formula, space group, functional, remark, net magnetic moment [μB/formula unit]
Ca3PdSi, C2/m, r2SCAN, -, 0.00
FeCo2NiB4, Pm, revPBE, -, 0.36
SmOCl, R-3m, PBEsol, other calculations of this phase find no net moment, 5.00
Ho3Th2Pa3O16, Im-3m, HSE06, 4f moments left out, 0.00
VPd2Cu, I4/mmm, r2SCAN, -, 0.00
Nb2RuIrGe2, Pmc21, r2SCAN, -, 0.00
Sm2H4Se, R-3m, HSE06+D3, 4f moments left out, 0.00
LaCoO2S, Pmm2, PBE, another spin order may be lower, 0.51
La3Sb2S, P-3m1, r2SCAN+rVV10, -, 0.00
Ba4Ta3VO12, Im-3m, r2SCAN+U, -, 2.0
Heusler Ni2TiSn, -, vdW-DF2, -, 0.00
Pb2NiSi2O7Br, P4bm, HSE06, -, 0.00